With PBEsol, we obtain for rock-salt scandium nitride a unit cell volume of 88.99 Å³, a number of atoms in the cell of 8 and a volume per atom of 11.12 Å³.

Calculations on Al2NP in P3m1 with PET-OMAD-S (machine-learned potential) yield a unit cell volume of 59.83 Å³ and a number of atoms in the cell of 4.

Calculations on CdPbSi2O7 in C2 with MACE-MPA-0 (machine-learned potential) yield a unit cell volume (22 atoms) of 288.2 Å³.

Calculations on WMo2Al8 in C2/m, #12 with MACE-MPA-0 (machine-learned potential) yield a unit cell volume of 323.7 Å³ and a number of formula units Z of 2.

Calculations on cadmium sulfide in P63mc, #186 with vdW-DF-C09 yield a unit cell volume of 200.5 Å³, a number of atoms in the cell of 8 and a volume per atom of 25.06 Å³.

Calculations on ReBe3 in Pm-3m with PBEsol yield a unit cell volume of 38.04 Å³, a number of formula units Z of 1 and a volume per atom of 9.510 Å³.

Calculations on Sc6Ru5Sn in Immm, #71 with PBEsol yield a unit cell volume of 400.6 Å³ and a number of atoms in the cell of 24.

Calculations on TiRuTe in F-43m, #216 with PBEsol yield a unit cell volume of 222.9 Å³, a number of atoms in the cell of 12 and a volume per atom of 18.58 Å³.

With r2SCAN, we obtain for TiRh4In3 in I4/mmm a unit cell volume (Z = 2) of 255.8 Å³.

Calculations on AgTlInAlF6 in F-43m, #216 with PET-MAD-S 1.6 (machine-learned potential) yield a unit cell volume (40 atoms) of 607.4 Å³.

With r2SCAN, we obtain for UGaGe2 in P4/mmm, #123 a unit cell volume (4 atoms) of 76.04 Å³.

With vdW-DF3-opt1, we obtain for tetragonal platinum(II) sulfide a unit cell volume of 74.12 Å³ and a number of atoms in the cell of 4.

With PBE, we obtain for YScIn2N4 in I4/mmm a unit cell volume of 210.9 Å³ and a number of atoms in the cell of 16.

Calculations on Cd4S3Se in Pmm2, #25 with r²SCAN+D4 yield a unit cell volume of 207.3 Å³ and a number of formula units Z of 1.

Calculations on SrZrAu2 in P4/mmm, #123 with HSE06 yield a unit cell volume of 94.58 Å³, a number of atoms in the cell of 4 and a volume per atom of 23.65 Å³.

Calculations on KSePS in Cc, #9 with vdW-DF3-opt2 yield a unit cell volume of 437.3 Å³ and a number of formula units Z of 4.